DFT results

Crystal; Symmetry; Functional; Remark; Result
Ti₂Nb₅Mo₄; C2/m; r2SCAN meta-GGA; -; cell volume (22 atoms) 369.4 Å³
Sr₄Zn₃Si; Pmm2; r2SCAN meta-GGA; -; unit cell volume (Z = 1) 245.1 Å³
ordered Mg₀.₅Hg₀.₅Se; R3m; PET-OMAD-S (machine-learned potential); -; cell volume V (hexagonal axes, 12 atoms) 329.3 Å³
Ca₂WSe₅; C2; r2SCAN meta-GGA; -; cell volume (Z = 2) 480.7 Å³
NaCl-type cesium iodide; -; LAK; -; unit cell volume (Z = 4) 467.0 Å³
monoclinic CuNb2O6; P21/c; r2SCAN meta-GGA; -; "unit cell volume (36 atoms) 410.8 Å³; volume per atom 11.41 Å³"
Ba₂GaO₃Br; P4/nmm; DFT (PBEsol); -; "conventional cell volume 257.1 Å³; number of formula units Z 2; volume per atom 18.36 Å³"
Nb₄Si₃C; Pm3̄m; DFT (PBE); -; cell volume (Z = 1) 125.0 Å³
Mn₄PdNi; Amm2; MACE-MPA-0 (machine-learned potential); -; unit cell volume (12 atoms) 146.9 Å³
Ti₃C₂; P3̄m1; r2SCAN meta-GGA; -; unit cell volume (Z = 1) 60.35 Å³
indium (In); R3̄m; DFT-LDA; -; unit cell volume (hexagonal axes, 3 atoms) 74.38 Å³
CrFeCuIn; P4mm; SevenNet-l3i5 (machine-learned potential); not the ground state; "volume of the conventional unit cell 58.01 Å³; number of atoms in the cell 4"
Ti₂TaNbC₃; R3m; DFT (PBEsol); -; "volume of the unit cell (hexagonal axes) 245.3 Å³; number of formula units Z 3"
Sr(OH)Cl; P63mc; r2SCAN+rVV10; -; unit cell volume (Z = 2) 145.8 Å³
CoNiGeSi; Pmn21; DFT (PBEsol); -; "conventional cell volume 97.63 Å³; number of atoms in the cell 8"
FeB-type lanthanum monosilicide; -; MACE-MPA-0 (a learned potential that was trained on PBE), at its own relaxed structure and not DFT's; -; volume of the unit cell (8 atoms) 201.4 Å³